| Compound | Space group | System | Method | Remark | Result |
|---|---|---|---|---|---|
| beta-Li3TaO4 | - | substitutional F impurity at the O site (FO), Wyckoff site 8f, x = 0.2, y = 0.12, z = 0.37, optimal growth conditions for forming this defect | r2SCAN with HSE06 band edges | further charges may be stable | E_f(q = +1, E_F = E_VBM) -3.51 eV; E_f(q = 0, E_F = E_VBM) 0.99 eV; E_f(q = -1, E_F = E_VBM) 6.49 eV |
| Sr2ZnWO6 | P21/c | O vacancy, site 4e at 0.31 0.24 0.03, in the growth that favours it most | r2SCAN with HSE06 band edges | The perfect crystal gains by a distortion that a defect or a carrier set off in another calculation, so it is probably unstable at 0 K, and these numbers are for the undistorted form | E_f(q = +2, E_F = E_VBM) -4.81 eV; E_f(q = +1, E_F = E_VBM) -1.25 eV; E_f(q = 0, E_F = E_VBM) 2.30 eV; E_f(q = -1, E_F = E_VBM) 6.26 eV |
| HgZnS2 | Cm | interstitial H, in the growth that favours it most | r2SCAN with HSE06 band edges | - | E_f(q = +1, E_F = E_VBM) 0.17 eV; E_f(q = 0, E_F = E_VBM) 1.69 eV; E_f(q = -1, E_F = E_VBM) 3.94 eV |
| modified spinel Mg2SiO4 | - | missing Mg atom (VMg), Wyckoff site 4a, (x, y, z) = (0, 0, 0), atomic chemical potentials minimizing the defect formation energy | r2SCAN with HSE06 band edges | further charges may be stable | E_f(q = +2, E_F = E_VBM) 4.98 eV; E_f(q = -1, E_F = E_VBM) 5.07 eV; E_f(q = -2, E_F = E_VBM) 7.26 eV |
| marcasite FeS2 | Pnnm | P on S's site, in the growth that favours it most | r2SCAN with HSE06 band edges | further charges may be stable | E_f(q = 0, E_F = E_VBM) 0.38 eV; E_f(q = -1, E_F = E_VBM) 1.39 eV |
| Hg2GeSiAs4 | I-4, tetragonal | H interstitial (H_i), in the growth limit that most favours this defect | r2SCAN+rVV10 with HSE06 band edges | - | E_f(q = +1, E_F = E_VBM) 1.04 eV; E_f(q = 0, E_F = E_VBM) 1.13 eV |
| KNdS2 | R-3m, rhombohedral | substitutional Cl impurity at the S site (ClS), in the growth limit that most favours this defect | r2SCAN+rVV10 with HSE06 band edges | - | E_f(q = +1, E_F = E_VBM) -1.98 eV; E_f(q = 0, E_F = E_VBM) 1.09 eV |
| Mg2NbN3 | C2/c, monoclinic | N self-interstitial (N_i), in the growth limit that most favours this defect | r2SCAN with HSE06 band edges | - | E_f(q = -1, E_F = E_VBM) 5.34 eV; E_f(q = -2, E_F = E_VBM) 8.58 eV; E_f(q = -3, E_F = E_VBM) 10.68 eV |
| Ba2In2O5 | Ima2 | O vacancy, site 8c at 0.01 0.75 0.25, in the growth that favours it most | r2SCAN with HSE06 band edges | further charges may be stable | E_f(q = +2, E_F = E_VBM) -2.55 eV; E_f(q = +1, E_F = E_VBM) -0.81 eV |
| X2-Y2SiO5 | C2/c | interstitial H, in the growth that favours it most | r2SCAN with HSE06 band edges | - | E_f(q = +1, E_F = E_VBM) -2.23 eV; E_f(q = -1, E_F = E_VBM) 6.13 eV |
| Sc2SeS2 | Immm, orthorhombic | substitutional N impurity at the S site (NS), in the growth limit that most favours this defect | r2SCAN with HSE06 band edges | - | E_f(q = +2, E_F = E_VBM) 1.94 eV; E_f(q = 0, E_F = E_VBM) 2.09 eV; E_f(q = -1, E_F = E_VBM) 2.24 eV |
| T2-MgAl2C2 | P-3m1, trigonal | missing Al atom (VAl), in the growth limit that most favours this defect | r2SCAN with HSE06 band edges | - | E_f(q = -1, E_F = E_VBM) 5.29 eV; E_f(q = -2, E_F = E_VBM) 5.53 eV; E_f(q = -3, E_F = E_VBM) 6.62 eV |
| CdTe | P6_422, hexagonal | missing Te atom (VTe), in the growth limit that most favours this defect | r2SCAN+rVV10 with HSE06 band edges | further charges may be stable | E_f(q = +2, E_F = E_VBM) -0.05 eV; E_f(q = 0, E_F = E_VBM) 1.73 eV |
| Hf2N2Se | P6_3/mmc, hexagonal | substitutional Tb impurity at the Hf site (TbHf), in the growth limit that most favours this defect | r2SCAN with HSE06 band edges | - | E_f(q = 0, E_F = E_VBM) 1.45 eV; E_f(q = -1, E_F = E_VBM) 1.46 eV |
| CaBi2Ta2O9 | Cmc21 | Bi vacancy, in the growth that favours it most | r2SCAN with HSE06 band edges | further charges may be stable | E_f(q = +3, E_F = E_VBM) 1.13 eV; E_f(q = +2, E_F = E_VBM) 1.83 eV; E_f(q = +1, E_F = E_VBM) 2.93 eV; E_f(q = 0, E_F = E_VBM) 4.73 eV; E_f(q = -1, E_F = E_VBM) 6.63 eV; E_f(q = -3, E_F = E_VBM) 8.69 eV |
| β-V2O5 | P2_1/m, monoclinic | Li interstitial (Li_i), at the chemical potentials of the host's decomposition phases | r2SCAN+rVV10 with HSE06 band edges | further charges may be stable | E_f(q = +1, E_F = E_VBM) -2.06 eV |
| Y3GaS6 | Cmc2_1, orthorhombic | missing Ga atom (VGa), in the growth limit that most favours this defect | r2SCAN with HSE06 band edges | - | E_f(q = +3, E_F = E_VBM) 0.06 eV; E_f(q = +2, E_F = E_VBM) 0.63 eV; E_f(q = +1, E_F = E_VBM) 0.97 eV; E_f(q = 0, E_F = E_VBM) 2.65 eV; E_f(q = -1, E_F = E_VBM) 3.52 eV; E_f(q = -3, E_F = E_VBM) 6.61 eV |
| Ba3P2Se8 | P2_1/c, monoclinic | substitutional K impurity at the Ba site (KBa), 4e (0.42, 0.52, 0.33), under optimal growth conditions for forming this defect | r2SCAN+rVV10 with HSE06 band edges | further charges may be stable | E_f(q = 0, E_F = E_VBM) 0.75 eV; E_f(q = -1, E_F = E_VBM) 1.03 eV |
| SnMgCu$_{2}$Te$_{4}$ | I$\bar{4}$ | copper-site neodymium, 2c site at fractional coordinates (0, 0.5, 0.25), growth optimized for forming this defect | r2SCAN+rVV10 with HSE06 band edges | further charges may be stable | E_f(q = +2, E_F = E_VBM) 1.65 eV; E_f(q = +1, E_F = E_VBM) 2.00 eV; E_f(q = 0, E_F = E_VBM) 2.39 eV |
| monazite-type SrSeO4 | - | substitutional F impurity at the O site (FO), 4e site (0.33, 0.61, 0.02), in equilibrium with the decomposition products of the host | r2SCAN with HSE06 band edges | - | E_f(q = +1, E_F = E_VBM) -1.24 eV; E_f(q = 0, E_F = E_VBM) 1.07 eV; E_f(q = -1, E_F = E_VBM) 4.42 eV |
| Zn2TeSe | P-4m2 | interstitial Se, in the growth that favours it most | r2SCAN+rVV10 with HSE06 band edges | further charges may be stable | E_f(q = 0, E_F = E_VBM) 2.15 eV; E_f(q = -1, E_F = E_VBM) 4.46 eV; E_f(q = -2, E_F = E_VBM) 6.41 eV |
| BaSr3O4 | Cmmm, orthorhombic | substitutional Li impurity at the Sr site (LiSr), Wyckoff position 4f (0.25, 0.25, 0.5), growth conditions most favorable for the defect | r2SCAN with HSE06 band edges | - | E_f(q = +1, E_F = E_VBM) 1.43 eV; E_f(q = 0, E_F = E_VBM) 1.64 eV; E_f(q = -1, E_F = E_VBM) 2.36 eV |
| IrP2 | P21/c | interstitial H, in the growth that favours it most | r2SCAN with HSE06 band edges | further charges may be stable | E_f(q = +1, E_F = E_VBM) 1.21 eV; E_f(q = 0, E_F = E_VBM) 2.29 eV; E_f(q = -1, E_F = E_VBM) 3.34 eV |
| W2MoSe2S4 | P-6m2 | N on Se's site, in the growth that favours it most | r2SCAN+rVV10 with HSE06 band edges | - | E_f(q = 0, E_F = E_VBM) 1.35 eV; E_f(q = -1, E_F = E_VBM) 1.82 eV |
| AgCuCdSnSe4 | I-4 | Sr on Ag's site, in the growth that favours it most | r2SCAN+rVV10 with HSE06 band edges | - | E_f(q = +1, E_F = E_VBM) 1.15 eV; E_f(q = 0, E_F = E_VBM) 1.75 eV |
| CoSbS3 | Pnma | Sn on Sb's site, in the growth that favours it most | r2SCAN with HSE06 band edges | - | E_f(q = 0, E_F = E_VBM) 1.02 eV; E_f(q = -1, E_F = E_VBM) 1.03 eV |
| Zn4TeSe3 | R3m, rhombohedral | missing Zn atom (VZn), Wyckoff site 3a, (x, y, z) = (0, 0, 0), atomic chemical potentials minimizing the defect formation energy | r2SCAN+rVV10 with HSE06 band edges | further charges may be stable | E_f(q = -1, E_F = E_VBM) 1.45 eV; E_f(q = -2, E_F = E_VBM) 2.16 eV |
| Pb4ZrTi3O12 | I4mm | Al on Zr's site, in the growth that favours it most | r2SCAN with HSE06 band edges | further charges may be stable | E_f(q = +1, E_F = E_VBM) 1.57 eV; E_f(q = 0, E_F = E_VBM) 1.38 eV; E_f(q = -1, E_F = E_VBM) 1.49 eV |
| C15H15NO8 | P-1, triclinic | missing N atom (VN), at the chemical potentials of the host's decomposition phases | r2SCAN+rVV10 with HSE06 band edges | - | E_f(q = +1, E_F = E_VBM) 0.69 eV; E_f(q = 0, E_F = E_VBM) 0.63 eV; E_f(q = -1, E_F = E_VBM) 3.55 eV |
| half-Heusler TiCoSb | - | substitutional Sn impurity at the Sb site (SnSb), in the growth limit that most favours this defect | r2SCAN with HSE06 band edges | - | E_f(q = 0, E_F = E_VBM) 0.60 eV; E_f(q = -1, E_F = E_VBM) 0.63 eV |
| AgMg2GaS4 | I-42m, tetragonal | antisite Ag on the Mg sublattice (AgMg), in the growth limit that most favours this defect | r2SCAN with HSE06 band edges | - | E_f(q = +2, E_F = E_VBM) 0.77 eV; E_f(q = +1, E_F = E_VBM) 0.26 eV; E_f(q = 0, E_F = E_VBM) 0.70 eV; E_f(q = -1, E_F = E_VBM) 1.84 eV |
| orthorhombic Ba2SiO4 | Pnma, orthorhombic | substitutional Ni impurity at the Si site (NiSi), in the growth limit that most favours this defect | r2SCAN with HSE06 band edges | - | E_f(q = -1, E_F = E_VBM) 3.09 eV; E_f(q = -2, E_F = E_VBM) 7.00 eV; E_f(q = -3, E_F = E_VBM) 12.32 eV |